PBE+D3(BJ) gives NNa$_{3}$ (P6/mmm) a unit cell volume (Z = 1) of 78.50 Å³. DFT (r2SCAN) predicts that NaO$_{5}$TeV (P2$_{1}$/c) has a unit cell volume (32 atoms) of 502.7 Å³. PET-OMat-S (machine-learned potential) predicts that ReMn2Cu3Al6 (C2/m) has a unit cell volume of 325.4 Å³ and a number of formula units Z of 2. DFT (PBEsol) gives Br$_{5}$Na$_{3}$Tl$_{2}$ (C2/m) a unit cell volume of 603.5 Å³ and a number of formula units Z of 2. DFT (PBE) gives BaCo$_{4}$Ge$_{4}$In$_{2}$ (I$\bar{4}$2m) a unit cell volume of 388.3 Å³ and a number of formula units Z of 2. PET-MAD-S 1.6 (machine-learned potential) predicts that HNa (Fm$\bar{3}$m) has a unit cell volume (8 atoms) of 109.5 Å³ and a volume per atom of 13.69 Å³. DFT (PBE) gives Na$_{2}$O (Pn$\bar{3}$m) a unit cell volume of 129.0 Å³ and a number of formula units Z of 2. SevenNet-0 (machine-learned potential) gives HfSi$_{8}$Ta$_{2}$Ti (P2) a unit cell volume of 180.2 Å³ and a number of formula units Z of 1. hybrid DFT (HSE06) gives BaBiCsO$_{6}$Po (F$\bar{4}$3m) a unit cell volume of 661.2 Å³ and a number of formula units Z of 4. hybrid DFT (HSE06) gives AlAuCu$_{2}$Mg$_{4}$ (C2/m) a unit cell volume of 273.5 Å³ and a number of atoms in the cell of 16. PBE+U gives Ti2CrFeO6 (P1) a unit cell volume of 110.7 Å³ and a number of formula units Z of 1. PET-OMat-S (machine-learned potential) predicts that Co$_{8}$Fe (I4/mmm) has a unit cell volume (Z = 2) of 197.5 Å³.